r²SCAN with HSE06 band edges gives a vacant F site in K2LiGaF6 [No. 225] a number of unpaired spins in charge state +1 of 0.00, a number of unpaired spins in charge state 0 of 1 and a number of unpaired spins in charge state -1 of 0.00.
r²SCAN+rVV10 with HSE06 band edges gives interstitial Br in CsCdBr3 [P63/mmc] a number of unpaired spins in charge state +1 of 0.00, a number of unpaired spins in charge state 0 of 1 and a number of unpaired spins in charge state -1 of 0.00.
r²SCAN+rVV10 with HSE06 band edges gives a substitutional F impurity at the S site in Cs2Ba3Cu2Sb2S10 [No. 12] (site 8j at 0.17 0.26 0.23) a number of unpaired spins in charge state +1 of 0.00, a number of unpaired spins in charge state -1 of 0.00, a number of unpaired spins in charge state -2 of 1 and a number of unpaired spins in charge state -3 of 0.00.
r²SCAN with HSE06 band edges predicts that the F self-interstitial in InF3 [No. 167] has a number of unpaired spins in charge state 0 of 1 and a number of unpaired spins in charge state -1 of 0.00.